Simulation summary

We ran r²SCAN on Y3IrAu2In3 (No. 189) and found that its modulus of rigidity is 41.3 GPa, its E is 109 GPa, its Poisson coefficient is 0.32, its density ρ is 9.90 g/cc, its hydrostatic bulk modulus is 99.7 GPa and its universal anisotropy factor AU is 0.59.
When LaPd5Au2 (I4/mmm) is calculated with r²SCAN, the modulus of rigidity is 35.5 GPa, the E is 97.9 GPa, the Poisson coefficient is 0.38, the density ρ is 12.7 g/cc, the hydrostatic bulk modulus is 134 GPa and the universal anisotropy factor AU is 1.7.
When Sc2RuIn (P4/mmm) is calculated with r²SCAN, the modulus of rigidity is 54.9 GPa, the E is 139 GPa, the Poisson coefficient is 0.27, the density ρ is 6.57 g/cc, the hydrostatic bulk modulus is 97.7 GPa and the universal anisotropy factor AU is 0.96.
When Y2CO (No. 166) is calculated with r²SCAN, the modulus of rigidity is 99 GPa and the E is 241 GPa.
We ran r2SCAN+rVV10 on Ba2ZnS3 (No. 62) and found that its modulus of rigidity is 28.5 GPa, its E is 71.4 GPa, its Poisson coefficient is 0.25, its density ρ is 4.58 g/cc, its hydrostatic bulk modulus is 48.5 GPa and its universal anisotropy factor AU is 0.22. When Ba2ZnS3 (Pnma) is measured, the density is 4.5 g/cm³ (orthorhombic, experimental).
When HfZrSnN (No. 187) is calculated with r²SCAN, the modulus of rigidity is 81.2 GPa, the E is 207 GPa, the Poisson coefficient is 0.28, the density ρ is 9.85 g/cc, the hydrostatic bulk modulus is 153 GPa and the universal anisotropy factor AU is 0.13.
We ran r²SCAN on NdRhIn2 (No. 63) and found that its modulus of rigidity is 29 GPa and its E is 79 GPa.
When Nb5Mo4Ir (No. 123) is calculated with r²SCAN, the modulus of rigidity is 79.4 GPa, the E is 214 GPa, the Poisson coefficient is 0.35, the density ρ is 10.4 g/cc, the hydrostatic bulk modulus is 233 GPa and the universal anisotropy factor AU is 0.43.
We ran r²SCAN on Sc2CuGa8 (P4/mmm) and found that its modulus of rigidity is 36.8 GPa, its E is 96.6 GPa, its Poisson coefficient is 0.31, its density ρ is 6.42 g/cc, its hydrostatic bulk modulus is 84.9 GPa and its universal anisotropy factor AU is 0.17.
We ran r2SCAN+U on Fe4Mo2O9 (No. 2) and found that its modulus of rigidity is 80 GPa and its E is 212 GPa.
We ran r²SCAN on Gd2Cu2As3O (No. 11) and found that its modulus of rigidity is 45 GPa and its E is 115 GPa.
We ran r2SCAN+rVV10 on Sr3Te2Se (No. 164) and found that its modulus of rigidity is 25.4 GPa, its E is 62.7 GPa, its Poisson coefficient is 0.24, its density ρ is 4.76 g/cc, its hydrostatic bulk modulus is 39.5 GPa and its universal anisotropy factor AU is 0.85.
We ran r2SCAN+rVV10 on CaHf4Se8 (No. 166) and found that its modulus of rigidity is 31.7 GPa, its E is 76.6 GPa, its Poisson coefficient is 0.21, its density ρ is 6.98 g/cc, its hydrostatic bulk modulus is 39.5 GPa and its universal anisotropy factor AU is 1.4.
When HfAuZn4 (No. 191) is calculated with r²SCAN, the modulus of rigidity is 44.3 GPa, the E is 118 GPa, the Poisson coefficient is 0.34, the density ρ is 11.2 g/cc, the hydrostatic bulk modulus is 120 GPa and the universal anisotropy factor AU is 1.2.
When BaAg2ZnF8 (No. 2) is calculated with r²SCAN, the modulus of rigidity is 19.6 GPa, the E is 52.0 GPa, the Poisson coefficient is 0.32, the density ρ is 5.18 g/cc, the hydrostatic bulk modulus is 44.5 GPa and the universal anisotropy factor AU is 1.9.
We ran r²SCAN on PrMn2Ge2 (No. 139) and found that its modulus of rigidity is 56 GPa and its E is 137 GPa.